- OSb₃Se₃ (space group P6₃/m): MACE-MPA-0 (machine-learned potential) cell volume 376.6 Å³, number of formula units Z 2
- CdCu₂SSnTe₃ (space group Cm): MACE-MPA-0 (machine-learned potential) cell volume (Z = 2) 458.0 Å³
- Ag₆PaCl₁₂ (silver protactinium chloride) (space group R3̄): r²SCAN+rVV10 cell volume (hexagonal axes) 1390 Å³, number of formula units Z 3
- TbTa2Os2 (space group I4/mmm): PBEsol cell volume 199.8 Å³, number of atoms in the cell 10
- Sr₄SnTe₅ (strontium tin telluride) (space group R3̄m): HSE06 cell volume (hexagonal axes) 1098 Å³, number of atoms in the cell 30
- Ni₂Ge (nickel germanide) (space group P6̄2m): MACE-MPA-0 (machine-learned potential) (remark: doubtful: it relaxed to a cell whose proportions differ from the given one's by over 8%) cell volume (Z = 3) 107.4 Å³
- GeIO₆Rb (space group P312): HSE06 cell volume (Z = 1) 141.5 Å³
- AlVO₄ (aluminum vanadium oxide) (space group I4₁/amd): r2SCAN cell volume 262.6 Å³, number of formula units Z 4
- Ta₃Pt₄ intermetallic (space group I4/mmm): PBEsol cell volume (14 atoms) 227.1 Å³
- Ca₂ScVO₆ (calcium scandium vanadium oxide) (space group P4/mmm): PBEsol cell volume (10 atoms) 118.0 Å³
- double perovskite AlCa₂NbO₆: HSE06 cell volume 220.4 Å³, number of formula units Z 2
- CoAg₃TiAl₃ intermetallic (space group P2): PBEsol cell volume 120.9 Å³, number of formula units Z 1
- Ca₅Mn₃O₂₄Ti₅Y₃ (space group P1): r²SCAN+U cell volume 449.2 Å³, number of atoms in the cell 40
- At₄BeIn₂ (space group Fd3̄m): r²SCAN+rVV10 cell volume 2271 Å³, number of formula units Z 8
- beta-Br₃CsPb: r2SCAN cell volume (10 atoms) 407.8 Å³
- MgHf2O5 (space group Cmcm): PBEsol cell volume (Z = 4) 421.9 Å³
- MgCu₃ intermetallic (space group Pm3̄m): r2SCAN cell volume (Z = 1) 51.68 Å³
- Ag₂CdGeS₂Se₂ (space group Fmm2): HSE06 cell volume 796.3 Å³, number of formula units Z 4
- Cu₂TlTe₂ (copper thallium telluride) (space group I4/mmm): PBE cell volume (10 atoms) 253.9 Å³
- Be (space group P63/mmc): r²SCAN+rVV10 cell volume (2 atoms) 15.83 Å³
- TiPdBe2 (space group P63/mmc): r2SCAN cell volume (Z = 2) 96.16 Å³
- beta-CCuNS (space group P6₃mc): PBEsol cell volume (8 atoms) 132.8 Å³
- Rh2ZnAl (space group P4/mmm): PET-MAD-S 1.6 (machine-learned potential) cell volume (4 atoms) 53.15 Å³, volume per atom 13.29 Å³
- fcc Ca (space group Fm3̄m): r2SCAN cell volume (4 atoms) 172.3 Å³